Boltzmann transport at a constant relaxation time (r²SCAN's bands fitted to HSE06's, with spin-orbit coupling) run on GeSi2 (R-3), temperature: 600, bands: hse06, doping: 21 finished: thermopower at 600 K for hole doping of 10²¹ cm⁻³ within the constant scattering time approximation = 41 μV K⁻¹, hole conductivity effective mass at p = 10²¹ cm⁻³ and 600 K = 0.71 m0, hole complexity factor at 600 K and p = 10²¹ cm⁻³ = 1.0, p-type PF_max (600 K, τ = 10 fs) = 17.6 μW/(cm K²), maximum p-type power factor along the best axis at 600 K (τ = 10 fs) = 30.1 μW/(cm K²), p-type power factor anisotropy at 600 K (best-axis peak over worst-axis value at the same doping) = 2.7